DFT results

Crystal	Space group	Method	Remark	Result
rhombohedral Sr₂Rh₃Cu	R3̄m, No. 166	DFT (r2SCAN)	-	energy above the hull (EAH) 0.0 meV atom⁻¹; cohesive energy per atom 4.22 eV per atom; electronic density of states at the Fermi level N(EF) 0.60 per eV per atom; bare Sommerfeld coefficient 8.52 mJ/(mol K²); ρ_calc 8.07 g/cm³
tetragonal BaMgIrIn₂	P4/mmm, No. 123	DFT (r2SCAN)	-	energy above the hull (EAH) 93 meV atom⁻¹; cohesive energy per atom 3.59 eV per atom; electronic density of states at the Fermi level N(EF) 0.45 per eV per atom; bare Sommerfeld coefficient 5.30 mJ/(mol K²); ρ_calc 7.04 g/cm³; formation energy per atom including spin-orbit coupling -0.457 eV per atom
a-Hf₀.₅₃Mg₀.₄₇O₁.₅₃	-	r2SCAN+rVV10	a learned potential made the glass	phonon entropy Sph (T = 300 K) 2.26 k_B per atom; E_ZPE 69.2 meV atom⁻¹
Co6PtNi	Pmm2	PBEsol+DMFT	-	electronic heat capacity coefficient 144.40 mJ/(mol K²)